cubic GaZnAuSc (F-43m)
functional: DFT-r2SCAN
real part of the dielectric function at 633 nm: -9.9
imaginary permittivity ε″ at 633 nm: 20

trigonal Sc3CSbN (P-3m1)
functional: DFT-r2SCAN
real part of the dielectric function at 633 nm: -0.64
imaginary permittivity ε″ at 633 nm: 14

orthorhombic Gd4C2Br3 (Pnma)
functional: DFT-r2SCAN
real part of the dielectric function at 633 nm: 6.3
imaginary permittivity ε″ at 633 nm: 4.1

orthorhombic Cu3Ni4Ge (Pmma)
functional: DFT-r2SCAN
real part of the dielectric function at 633 nm: -8.4
imaginary permittivity ε″ at 633 nm: 17

orthorhombic ordered Ta0.5Nb0.5Pd3 (Pmm2)
functional: DFT-r2SCAN
real part of the dielectric function at 633 nm: 9.9
imaginary permittivity ε″ at 633 nm: 31

NdCo2B2 (P21/c)
functional: DFT-r2SCAN
real part of the dielectric function at 633 nm: -1.7
imaginary permittivity ε″ at 633 nm: 22

La8IrPt3Te4 (R-3m)
functional: r²SCAN+rVV10
real part of the dielectric function at 633 nm: 4.8
imaginary permittivity ε″ at 633 nm: 3.7

Au2CuGa (P4/mmm)
functional: DFT-r2SCAN
real part of the dielectric function at 633 nm: -14
imaginary permittivity ε″ at 633 nm: 14

trigonal Pt12Y2Si7 (P-3)
functional: DFT-r2SCAN
real part of the dielectric function at 633 nm: -1.2
imaginary permittivity ε″ at 633 nm: 17

orthorhombic AlZn2AgLa (Imm2)
functional: DFT-r2SCAN
real part of the dielectric function at 633 nm: -4.6
imaginary permittivity ε″ at 633 nm: 15

orthorhombic Au2CuCa2 (Immm)
functional: DFT-r2SCAN
real part of the dielectric function at 633 nm: -12
imaginary permittivity ε″ at 633 nm: 6.4

hexagonal AlZrHf (P63/mmc)
functional: DFT-r2SCAN
real part of the dielectric function at 633 nm: 7.1
imaginary permittivity ε″ at 633 nm: 19

rhombohedral Sc2SeBr2 (R-3m)
functional: r²SCAN+rVV10
real part of the dielectric function at 633 nm: -1.1
imaginary permittivity ε″ at 633 nm: 8.2

orthorhombic PdSc3C4 (Immm)
functional: DFT-r2SCAN
real part of the dielectric function at 633 nm: -2.1
imaginary permittivity ε″ at 633 nm: 12

tetragonal Ni2TbSi2 (I4/mmm)
functional: DFT-r2SCAN
real part of the dielectric function at 633 nm: -1.4
imaginary permittivity ε″ at 633 nm: 9.8

NiPdZn2 (P4/mmm)
functional: DFT-r2SCAN
real part of the dielectric function at 633 nm: -7.1
imaginary permittivity ε″ at 633 nm: 15

cubic Rh4InTe8 (F-43m)
functional: r²SCAN+rVV10
real part of the dielectric function at 633 nm: 8.8
imaginary permittivity ε″ at 633 nm: 14

orthorhombic Ga5Cu5Y2 (Pmmm)
functional: DFT-r2SCAN
real part of the dielectric function at 633 nm: -4.4
imaginary permittivity ε″ at 633 nm: 22

YbCu4Al8 (I4/mmm)
functional: DFT-r2SCAN
real part of the dielectric function at 633 nm: -3.4
imaginary permittivity ε″ at 633 nm: 35

monoclinic Ga2La8Si (C2/m)
functional: DFT-r2SCAN
real part of the dielectric function at 633 nm: -6.9
imaginary permittivity ε″ at 633 nm: 26

orthorhombic GaRhY (Pnma)
functional: DFT-r2SCAN
real part of the dielectric function at 633 nm: 3.2
imaginary permittivity ε″ at 633 nm: 18

ThTcAsN (P4/nmm)
functional: DFT-r2SCAN
real part of the dielectric function at 633 nm: 17
imaginary permittivity ε″ at 633 nm: 14

hexagonal Ga6In2Mg (P6/mmm)
functional: DFT-r2SCAN
real part of the dielectric function at 633 nm: -17
imaginary permittivity ε″ at 633 nm: 38

hexagonal Cu2LaSi (P63/mmc)
functional: DFT-r2SCAN
real part of the dielectric function at 633 nm: -0.24
imaginary permittivity ε″ at 633 nm: 14

LaMgAuIn (F-43m)
functional: DFT-r2SCAN
real part of the dielectric function at 633 nm: -11
imaginary permittivity ε″ at 633 nm: 15

tetragonal RhCo2Hf3 (P4/mmm)
functional: DFT-r2SCAN
real part of the dielectric function at 633 nm: 5.5
imaginary permittivity ε″ at 633 nm: 13

hexagonal Rh2BiTe2 (P63/mmc)
functional: r²SCAN+rVV10
real part of the dielectric function at 633 nm: -4.8
imaginary permittivity ε″ at 633 nm: 20

hexagonal Ir2Y (P63/mmc)
functional: DFT-r2SCAN
real part of the dielectric function at 633 nm: -0.43
imaginary permittivity ε″ at 633 nm: 36

orthorhombic GaIn2Ir2 (Immm)
functional: DFT-r2SCAN
real part of the dielectric function at 633 nm: -3.6
imaginary permittivity ε″ at 633 nm: 8.6

monoclinic Y6SbP2S3 (C2/m)
functional: DFT-r2SCAN
real part of the dielectric function at 633 nm: 3.0
imaginary permittivity ε″ at 633 nm: 2.5

MgPdIn4 (I4/mcm)
functional: DFT-r2SCAN
real part of the dielectric function at 633 nm: -15
imaginary permittivity ε″ at 633 nm: 29

trigonal Ti2GaSr3O9 (P-3m1)
functional: DFT-r2SCAN
real part of the dielectric function at 633 nm: 3.8
imaginary permittivity ε″ at 633 nm: 0.21